| crystal | symmetry | case | functional | remark | result |
|---|---|---|---|---|---|
| rhombohedral CaF₆Mn | R3̄ | -4.5% uniaxial strain along [0001], other dimensions held | r2SCAN | - | maximum site-projected spin moment 2.564 μ_B; ΔE vs. the undeformed cell 4.954 meV/atom; uniaxial tensile stress (negative in compression) -2.647 GPa |
| TiTa3Ru4 | Pmmm | - | r2SCAN | - | mass per unit volume 13.4 g/cm³ |
| CaAuInAl | Amm2 | - | r2SCAN | - | Bader partial charge averaged over Ca sites 1.38 e; Bader partial charge averaged over Au sites -2.25 e; Bader partial charge averaged over In sites -0.19 e; Bader partial charge averaged over Al sites 1.07 e |
| orthorhombic Al₂CuIr | Cmme | - | LAK | - | density of states N(E) averaged over approximately EF ± 0.4 eV 0.078 states/eV per atom |
| HfPbGe2O8 | Cmmm | - | r2SCAN | - | theoretical direct band gap 1.417 eV |
| tetragonal B₂NiRu₂ | P4/mbm | - | r2SCAN | - | zz component of the Ni electric-field-gradient tensor in its principal axis system -3.83 ×10²¹ V/m²; asymmetry parameter of the electric field gradient at Ni 0.00; size of the Ni NMR quadrupolar coupling CQ 15.0 MHz; max. NQR freq. (Ni) 7.49 MHz; zz component of the Ru electric-field-gradient tensor in its principal axis system 2.49 ×10²¹ V/m²; asymmetry parameter of the electric field gradient at Ru 1 |
| tetragonal Au₂O₈Sr₅ | I4/mmm | - | r²SCAN with spin–orbit coupling | - | spin splitting ΔEVB 0.00 meV; spin-splitting coefficient αVB 0.00 eV Å; SOC-induced conduction-band spin splitting 0.00 meV; conduction-band spin-splitting coefficient α 0.00 eV Å |
| TmPtSb | F-43m | Pt vacancy, in the growth that favours it most | r²SCAN with HSE06 band edges | - | ΔHf (EF = E_VBM + Eg/2) 0.58 eV |
| tetragonal Hf₂RhTi | P4/mmm | - | r2SCAN | - | hafnium 5d density of states at the Fermi energy per eV per hafnium atom 0.41; titanium 3d density of states at the Fermi energy per eV per titanium atom 0.36; rhodium 4d density of states at the Fermi energy per eV per rhodium atom 0.31 |
| tetragonal K₄S₁₀U₃ | I4mm | - | HSE06 | - | theoretical smallest valence-to-conduction band separation at the same k-point 0.19 eV |
| B₇FFe₃O₁₃ boracite | - | - | r²SCAN+U | - | ΔEf -2.46 eV atom⁻¹ |
| Mg2Sn5 | P4/mbm | - | r2SCAN | - | cell length a 10.44 Å; unit-cell edge length c 3.259 Å; mass per unit volume 6.003 g/cm³; average nearest-neighbor distance 3.106 Å; minimum nearest-neighbour distance 3.068 Å |
| rhombohedral Ag₄Mg₂SrZn | R3̄m | - | r2SCAN | - | ΔEf -0.14 eV atom⁻¹ |
| KCaPu2Br8 | P2/m | - | r²SCAN+U | - | calcium 3d density of states at the Fermi energy per eV per calcium atom 0.011; plutonium 6d density of states at the Fermi energy per eV per plutonium atom 0.013; plutonium 5f density of states at the Fermi energy per eV per plutonium atom 2.65; bromine 4p density of states at the Fermi energy per eV per bromine atom 0.023 |
| hexagonal NdRh₆Sb₄ | P6̄m2 | - | r²SCAN+rVV10, with independent particles | - | extinction coefficient k of the film at 193 nm 1.95; refractive index n of the film at 193 nm 1.93 |
| trigonal O₆Ru₂Sr | P3̄1m | +0.8% biaxial strain in the (10-10) plane | PET-MAD-S 1.6 (machine-learned potential) | - | average volume per atom 13.8 Å³/atom |
| C4H10Cl4S2Te | P21 | - | r²SCAN+rVV10 | - | Bader partial charge averaged over C sites -0.14 e; Bader partial charge averaged over H sites 0.10 e; Bader partial charge averaged over Te sites 1.67 e; Bader partial charge averaged over S sites 0.04 e; Bader partial charge averaged over Cl sites -0.55 e |
| alpha-B₂O₃ | P3₁21 | CB electrons | r²SCAN with spin–orbit coupling | - | S at carrier concentration 1e+18 cm⁻³ and T = 600 K -735 μV/K; S at carrier concentration 1e+19 cm⁻³ and T = 600 K -537 μV/K; S at carrier concentration 1e+20 cm⁻³ and T = 600 K -340 μV/K; S at carrier concentration 1e+21 cm⁻³ and T = 600 K -158 μV/K |
| orthorhombic CuFePt | Imm2 | spins parallel | AM05 | - | net magnetization 1.07 μB per atom |
| CsCaDyCl6 | P312 | - | r²SCAN+rVV10 | - | ΔEf -2.67 eV atom⁻¹ |
| rhombohedral ordered Na₀.₈Li₀.₂At | R3̄m | - | r²SCAN+rVV10 | - | convex hull distance ΔE_hull 4 meV/atom; mass per unit volume 5.54 g/cm³; ΔHf (incl. SOC) -1.118 eV atom⁻¹ |
| BaAu2SnS4 | C2221 | Au on Ba's site | r²SCAN+rVV10 with HSE06 band edges | - | E_ZPL (electron capture, initial charge 0) 1.24 eV; lattice relaxation energy for electron capture by the 0 charge state 0.56 eV; mean phonon energy ħω for electron capture at q = 0 19 meV; classical electron capture barrier ΔEb (initial charge 0) 0.21 eV; free-to-bound emission peak (radiative electron capture, initial q = 0) 0.69 eV; spectral width of the emission at T = 300 K (e⁻ capture, initial q = 0) 0.41 eV |
| monoclinic At₅Ce₄Ru | C2/m | - | r²SCAN+rVV10 | Two compounds that might be among its lowest competing phases, Ce3RuAt3 (structure by analogy, space group P2_1/m, with 14 atoms in its primitive cell) and Ce6RuAt10 (structure by analogy, space group P-1, with 17 atoms in its primitive cell), went uncalculated, so the energy above the hull may be too low | convex hull distance ΔE_hull 0.0 meV/atom |
| orthorhombic BaO₇Te₂Zn | Ama2 | at 5 GPa | r²SCAN+D3(BJ)-ATM | - | orientationally averaged electronic relative permittivity εr,∞ 4.082; n_avg (long-wavelength limit, mean over directions) 2.020 |
| NaLi2InCl6 | R3 | - | r2SCAN | - | Bader partial charge averaged over Na sites 0.89 e; Bader partial charge averaged over Li sites 0.92 e; Bader partial charge averaged over In sites 1.76 e; Bader partial charge averaged over Cl sites -0.75 e |
| tetragonal Ga₄NiRh₃Y₂ | P4̄m2 | - | r2SCAN | - | elastic shear modulus 30.4 GPa; Young's modulus E 84.8 GPa; transverse contraction ratio 0.39; mass per unit volume 7.91 g/cm³; bulk modulus B 133 GPa; universal elastic anisotropy (AU) 0.42 |
| tetragonal CoGe₄Hf₄Ni₃ | I4̄2m | +2% biaxial strain in the (001) plane, other dimensions held | r2SCAN | doubtful | ΔE vs. the undeformed cell 12.57 meV/atom |
| Li(NH3)B3H8 | Cc | - | HSE06 | - | theoretical smallest valence-to-conduction band separation at the same k-point 7.46 eV; theoretical SOC-corrected band gap 7.40 eV |
| rhombohedral Cs₃Ge₃Hf₃O₁₆Sb (101̄0) surface | R3m | - | r2SCAN | perhaps lowered by a distortion | E_surf 0.87 J/m^2 |
| orthorhombic C₅H₃ClCuN₂O₂ | Pbcm | - | HSE06 | - | theoretical band gap energy Eg of the free-standing monolayer 2.79 eV |
| cubic Ba₂O₆PbZr | Fm3̄m | - | r2SCAN | - | max. NQR freq. (O) 1.11 MHz |
| orthorhombic Ga₂GeO₄ | Ama2 | neutral missing Ga atom, Ga-rich | r2SCAN | - | formation energy before geometry optimization 9.46 eV |